Simulation summary

r2SCAN+rVV10 predicts that Ba$_{2}$Sn$_{4}$Bi$_{5}$ (No. 12) has a states at Fermi level with spin-orbit coupling of 0.52 per eV per atom.

r2SCAN+rVV10 gives Sn6Sb2AsTe3 (C2/m) a states at Fermi level with spin-orbit coupling of 0.55 per eV per atom.

r2SCAN meta-GGA gives SrAgZnSn$_{2}$ (No. 119) a states at Fermi level with spin-orbit coupling of 0.22 per eV per atom.

r2SCAN meta-GGA predicts that HfMn$_{2}$ (No. 166) has a states at Fermi level with spin-orbit coupling of 0.63 per eV per atom and a cohesive energy with spin-orbit coupling of 4.32 eV/atom.